Compound  Space group  System  Functional  Remark  Result
BaMn<sub>3</sub>O<sub>14</sub>P<sub>4</sub>  P2<sub>1</sub>/c, No. 14  -  r2SCAN+U  -  shear modulus G 41.5 GPa; Young modulus 107 GPa; Poisson ratio 0.29; density 3.85 g/cm³; bulk modulus (K) 83.0 GPa; universal anisotropy index (5G_V/G<sub>R</sub> + K<sub>V</sub>/K<sub>R</sub> − 6) 0.23
amorphous Hf<sub>0.3333</sub>O<sub>0.6667</sub>  -  Sr-on-Hf substitution, averaged over sites  HSE06  this method missed its lab check; a learned potential made the glass  ε<sub>vert</sub>(-1→-2) − E<sub>VBM</sub> 3.14 eV; vertical charge transition level below the CBM, charge -1 to -2 2.48 eV
Ca<sub>2</sub>CuO<sub>6</sub>Ru  P2<sub>1</sub>/c, No. 14  -  r2SCAN+U  -  electric field gradient V<sub>zz</sub> at Ca -2.09 ×10²¹ V/m²; calcium electric field gradient (EFG) asymmetry parameter 0.20; Ca quadrupolar coupling magnitude 2.07 MHz; highest NQR transition frequency for Ca 0.441 MHz; electric field gradient V<sub>zz</sub> at Cu -2.01 ×10²¹ V/m²; copper electric field gradient (EFG) asymmetry parameter 0.95
Te<sub>4</sub>Ti<sub>2</sub>Zr  C2/m, No. 12  -  HSE06  -  theoretical VBM–CBM gap 0.00 eV
tetragonal ZnF<sub>2</sub>(101)/TiO<sub>2</sub>(101) (P4<sub>2</sub>/mnm) heterojunction, lattice match 2  -  -  r2SCAN+rVV10 with HSE06 band edges  -  valence band step from TiO<sub>2</sub> to ZnF<sub>2</sub> -1.54 eV; conduction band step from TiO<sub>2</sub> to ZnF<sub>2</sub> 1.23 eV
BiS2  P21  electrons  r2SCAN + SOC  The undoped crystal's own electrons and holes change the coefficient by 10 μV/K or more up to 10¹⁹ per cm³ at 900 K, and the second set's often at heavier doping and lower temperature too. Those values hang on the gap, and on giving electrons and holes the same relaxation time. r2SCAN usually makes a gap too narrow. HSE06 gives these bands a gap of 0.96 eV  thermopower S with 1e+18 carriers/cm³ at 600 K -494 uV/K; thermopower S with 1e+19 carriers/cm³ at 600 K -310 uV/K; thermopower S with 1e+20 carriers/cm³ at 600 K -154 uV/K; thermopower S with 1e+21 carriers/cm³ at 600 K -70 uV/K
film of cubic TmIn<sub>3</sub>(100) on tetragonal TiAl(110)  -  -  r2SCAN+rVV10  -  interfacial work of separation 2.19 J m⁻²; shortest interfacial contact distance 2.78 Å; contact potential difference Φ(TmIn<sub>3</sub>) − Φ(TiAl) -0.621 eV
Cl<sub>6</sub>SbTl  C2/m, No. 12  -  r2SCAN  without LO-TO splitting  highest phonon wavenumber at q = 0 (without LO–TO splitting) 345 1/cm
MoSeTe on PdSe2  -  -  r2SCAN+rVV10  -  adhesion energy 16.39 meV/Å²; interfacial distance 3.51 Å; interface dipole (ID) -0.152 eV
SrCa5Zn4  P4/mmm  -  HSE06  doubtful: it includes the strain energy of another functional's geometry  formation energy -0.13 eV per atom
GeO<sub>6</sub>Po<sub>2</sub>  P2<sub>1</sub>/c, No. 14  -  r2SCAN  -  maximum directional lattice thermal conductivity at 300 K from the Boltzmann transport equation with r2SCAN 7.33 W/m-K
CN<sub>4</sub>NbTa<sub>4</sub>  P3m1, No. 156  neutral Ta vacancy (site 2 of 4), supercell of 40 atoms  r2SCAN  -  mean outward displacement of first-shell atoms from the defect site 0.079 Å; largest displacement of a host atom 0.163 Å
Al<sub>8</sub>C<sub>3</sub>N<sub>4</sub>  R-3m, No. 166  -  PBEsol  -  DOS within ~0.4 eV of E<sub>F</sub> 0.093 states/eV per atom
In<sub>2</sub>Se<sub>4</sub>Sn  P-42m, No. 111  -  r2SCAN+rVV10  elastically unstable  elastic constant C<sub>11</sub> 33.8 GPa; elastic constant C<sub>12</sub> 35.4 GPa; elastic constant C<sub>13</sub> 20.4 GPa; elastic constant C<sub>33</sub> 37.1 GPa; elastic constant C<sub>44</sub> -33.5 GPa; elastic constant C<sub>66</sub> 20.0 GPa
Au<sub>3</sub>FrK<sub>2</sub>Sb<sub>2</sub>  R-3m, No. 166  -  r2SCAN+rVV10  -  energy above the hull (EAH) 0.0 meV per atom; density 7.46 g/cm³; formation energy per atom including spin-orbit coupling -0.512 eV per atom
monolayer WS<sub>2</sub>/Pt(110) interface  -  -  r2SCAN+rVV10  -  ideal work of separation (unrelaxed) 1.650 J m⁻²; vertical separation d<sub>z</sub> at the interface 2.192 Å; WF of the contact 5.409 eV; vacuum-level shift ΔE<sub>vac</sub> upon sheet adsorption -0.625 eV